{"formula": "Cu2MgSnTe4 (101) surface", "sg": "I-42m", "case": "terminated by half a layer of Mg over Te, from the bulk band edges", "xc": "DFT-HSE06", "E_vac − E_VBM [eV]": 5.62}
{"formula": "corundum-type Mg4Ta2O9", "sg": "P-3c1", "case": "(0001) surface", "xc": "DFT-r2SCAN", "E_vac − E_VBM [eV]": 5.66}
{"formula": "CdInPS (11-20) surface", "sg": "R3m", "case": "terminated by CdInPS over CdInPS, from the bulk band edges", "xc": "DFT-HSE06", "E_vac − E_VBM [eV]": 5.88}
{"formula": "YAg3P2S8 (110) surface", "sg": "C2/c", "case": "terminated by AgS over Ag and S, from the bulk band edges", "xc": "DFT-HSE06", "E_vac − E_VBM [eV]": 5.82}
{"formula": "Rb2AgRhCl6", "case": "film with its surfaces parallel to the (10-10) planes, approximately 12 Å thick, indexed in the ordered unit cell, with Cs on the outermost Rb sites", "xc": "DFT-PBEsol", "E_vac − E_VBM [eV]": 4.68}
{"formula": "trirutile zinc tantalate (001) surface", "case": "terminated by half a layer of ZnO2 over Ta, from the bulk band edges", "xc": "DFT-r2SCAN", "E_vac − E_VBM [eV]": 7.06}
{"formula": "CaAlO(BO3)", "sg": "Ccc2", "case": "(010) surface", "xc": "DFT-r2SCAN", "E_vac − E_VBM [eV]": 6.52}
{"formula": "erbium oxyfluoride (100) surface", "sg": "P2_1/c", "xc": "DFT-r2SCAN", "remark": "4f levels left out", "E_vac − E_VBM [eV]": 7.19}
{"formula": "Mg6Se5S (131) surface", "sg": "C2/m", "case": "terminated by Mg6Se5S over Mg6Se5S, from the bulk band edges", "xc": "DFT-HSE06", "E_vac − E_VBM [eV]": 5.57}
{"formula": "scrutinyite (lead dioxide)", "case": "(010) slab, d_slab = 11.9 Å", "xc": "r²SCAN+rVV10", "E_vac − E_VBM [eV]": 7.65}
{"formula": "CaBiO2I (100) surface", "sg": "I4mm", "case": "d_slab = 8.0 Å", "xc": "DFT-PBEsol", "E_vac − E_VBM [eV]": 5.37}
{"formula": "Bi12RuO20", "sg": "I23", "case": "(110) surface", "xc": "DFT-r2SCAN", "E_vac − E_VBM [eV]": 3.82}